With r2SCAN meta-GGA, we obtain for marcasite-type ruthenium dinitride (at 6 GPa) a lowest optical phonon at the zone centre (negative if imaginary) of 191.0 cm⁻¹.
With r2SCAN meta-GGA, we obtain for VO(AsO4) (vanadyl arsenate) (Pnma, #62) a hole mass (along b) of 1.8 m_e, a hole mass (along a) of 7.2 m_e and a hole mass (along c) of 11 m_e.
With r2SCAN+rVV10, we obtain for P4/mmm FePd(100) on Pnnm PtO2(100) (remark: this method failed a lab check: work of separation) a work of separation of 3.77 J/m².
With r2SCAN meta-GGA, we obtain for Ca1 F6 Nb1 (C2/m, #12) an electron density of states mass of 5.1 m_e, an effective density of conduction states at 300 K of 2.9e+20 per cm³, a distance to the next conduction band of its spin of 0.00 eV, a distance to the conduction bottom of the other spin of 0.45 eV, a hole mass of 25 m_e and a hole density of states mass of 21 m_e.
Calculations on Ni_Mo in molybdic anhydride-II with HSE06 hybrid DFT yield a transition level above valence band (+1/0) of 0.86 eV, a transition level below conduction band (+1/0) of 2.69 eV, a transition level above valence band (0/-1) of 1.74 eV, a transition level below conduction band (0/-1) of 1.80 eV, a transition level above valence band (-1/-3) of 3.36 eV and a transition level below conduction band (-1/-3) of 0.18 eV.
Calculations on Tl2O (dithallium oxide) (R-3m, #166) with HSE06 with spin-orbit coupling where it matters yield a mean electron effective mass of 0.19 m_e.
With r2SCAN+rVV10 shifted to the HSE06 gap, we obtain for Cs1 Cu1 F1 I1 (P3m1, #156) an onset of direct absorption at 1 per μm of 3.03 eV, a theoretical onset above band gap of 0.01 eV, an onset of direct absorption at 10 per μm of 4.58 eV, a direct absorption at 589 nm of 0.00 per μm and an efficiency of an ideal solar cell 0.5 μm thick by direct absorption of 4.2 %.
With r2SCAN meta-GGA, we obtain for La8RuRhPt2 (P2/m) an electrons per atom (filled shells, La 5d) of 2.1, a band centre from the Fermi level (filled shells, La 5d) of -1.80 eV, an electrons per atom (filled shells, La 4f) of 0.2, a band centre from the Fermi level (filled shells, La 4f) of -2.16 eV, an electrons per atom (filled shells, Ru 4d) of 7.4 and a band centre from the Fermi level (filled shells, Ru 4d) of -2.17 eV.
With r2SCAN+rVV10, we obtain for P4/mmm CoPt(001) on I4/mmm K2HgO2(001) (remark: this method failed a lab check: work of separation) a work of separation of 0.50 J/m².
With r2SCAN+rVV10, we obtain for vacancy-ordered double perovskite cesium hexaiodotellurate(IV) a band centre from the valence band top (filled shells, I 5p) of -1.24 eV.
Calculations on Ag1 As1 O8 V2 (P-3m1, #164) with r2SCAN meta-GGA yield a field gradient Vzz (Ag) of -6.70 ×10²¹ V/m², a field gradient's asymmetry (Ag) of 0.00, a field gradient Vzz (V) of -2.92 ×10²¹ V/m², a field gradient's asymmetry (V) of 0.00, a quadrupole coupling size (V) of 3.68 MHz and a highest NQR line (V) of 0.788 MHz.
With r2SCAN+rVV10, we obtain for Bi1 Sr3 Te4 (I4/mmm, #139) an absorption of a small sphere in water (400 to 700 nm) of 4.6 μm²/μm³ and an absorption of a small sphere in water (700 to 1350 nm) of 28 μm²/μm³.
Calculations on 1L BiOCl on a Ni(111) electrode with r2SCAN+rVV10 with HSE06 band edges (remark: this method failed a lab check: a barrier's change between two contacts, against spectra) yield a hole barrier of 3.85 eV.
With r2SCAN+rVV10, we obtain for Ba2InGa2Sb4 (C2/m) an elastic constant (C11) of 55.4 GPa, an elastic constant (C12) of 28.3 GPa, an elastic constant (C13) of 18.6 GPa, an elastic constant (C22) of 69.0 GPa, an elastic constant (C23) of 36.7 GPa and an elastic constant (C33) of 58.5 GPa.
Calculations on Ca2GeO4 (dicalcium germanate) (Pbam, #55) with r2SCAN meta-GGA yield a lowest optical phonon at the zone centre (negative if imaginary) of 59.09 cm⁻¹, a mean electronic relative permittivity of 3.698 and a long-wavelength refractive index (mean over directions) of 1.923.
With DFT (PBEsol), we obtain for SrNiGe3 (I4mm) a lowest optical phonon at the zone centre (negative if imaginary) of 110.8 cm⁻¹.